Calculated properties

With r2SCAN, we obtain for NiRu<sub>5</sub>Zr<sub>6</sub> (#71) a unit cell volume (Z = 2) of 413.3 Å³ and a volume per atom of 17.22 Å³.
Calculations on Be<sub>4</sub>CdMgTe<sub>8</sub>Zn<sub>2</sub> (#81) with r2SCAN yield a volume of the conventional unit cell of 427.2 Å³ and a number of atoms in the cell of 16.
With PBEsol, we obtain for CdMgO<sub>3</sub>Zn (#8) a volume of the unit cell (Z = 4) of 317.7 Å³.
Calculations on Fe<sub>2</sub>Na<sub>2</sub>OTe<sub>2</sub> (#139) with r2SCAN yield a unit cell volume (14 atoms) of 281.1 Å³.
With SCAN+rVV10, we obtain for AlAs<sub>2</sub>Ga (#160) a cell volume (hexagonal axes) of 543.6 Å³ and a number of formula units Z of 6.
Calculations on Rb2Mg2H4ClF (I4/mmm) with SG4 yield a unit cell volume (Z = 2) of 316.9 Å³.
Calculations on BGa (#2) with r2SCAN yield a conventional cell volume of 966.2 Å³, a number of formula units Z of 36 and a volume per atom of 13.42 Å³.
Calculations on hafnium monosilicide (#65) with PBE yield a volume of the conventional unit cell of 70.72 Å³ and a number of formula units Z of 2.
Calculations on cesium hexafluoronickelate(IV) (#225) with PET-OMat-S (machine-learned potential) yield a cell volume of 742.2 Å³ and a number of formula units Z of 4.
With r2SCAN, we obtain for AlTi<sub>2</sub>V (#63) a cell volume V (16 atoms) of 257.1 Å³ and a volume per atom of 16.07 Å³.
Calculations on CdHgMg<sub>2</sub>Se<sub>4</sub> (#156) with r2SCAN yield a cell volume V of 221.9 Å³, a number of atoms in the cell of 8 and a volume per atom of 27.73 Å³.
Calculations on Ti5VC6 (C2/m) with PBE yield a conventional cell volume of 239.8 Å³ and a number of atoms in the cell of 24.
Calculations on GaInO<sub>2</sub> (#194) with PET-MAD-S 1.6+D3(BJ) (machine-learned potential) yield a conventional cell volume of 100.4 Å³ and a number of formula units Z of 2.
Calculations on MoS<sub>2</sub>Se<sub>2</sub>Ti (#156) with GFN1-xTB (tight binding) (remark: doubtful: it relaxed to a cell whose proportions differ from the given one's by over 8%) yield a unit cell volume of 111.4 Å³, a number of formula units Z of 1 and a volume per atom of 18.56 Å³.
With r2SCAN, we obtain for potassium tetrafluoroindate (#119) a volume of the unit cell of 198.7 Å³ and a number of atoms in the cell of 12.
With r2SCAN, we obtain for Sc3Ga2Al3N8 (Cm) a volume of the unit cell (32 atoms) of 315.2 Å³ and a volume per atom of 9.849 Å³.
With PBEsol, we obtain for Ag<sub>2</sub>ClI (#123) a cell volume of 95.16 Å³ and a number of formula units Z of 1.
With r2SCAN, we obtain for Cd<sub>3</sub>MgO<sub>4</sub> (#8) a volume of the unit cell (16 atoms) of 241.4 Å³.
With PBE+D3, we obtain for CaF<sub>4</sub>Hg (#65) a cell volume of 202.6 Å³ and a number of atoms in the cell of 12.
With r2SCAN, we obtain for Ca<sub>2</sub>Mg<sub>3</sub> (#123) a volume of the conventional unit cell (10 atoms) of 294.8 Å³ and a volume per atom of 29.48 Å³.
With PBEsol, we obtain for HMnO<sub>2</sub> (#63) a cell volume (Z = 4) of 138.3 Å³.
With r2SCAN, we obtain for Ba2CdO3 (Immm) a cell volume V (Z = 2) of 219.4 Å³.
Calculations on Cs2RbBi2Ta3O12 (Cm) with r²SCAN+rVV10 yield a conventional cell volume of 641.6 Å³, a number of atoms in the cell of 40 and a volume per atom of 16.04 Å³.
Calculations on O<sub>5</sub>TaV (#6) with r2SCAN yield a conventional cell volume (Z = 1) of 86.66 Å³.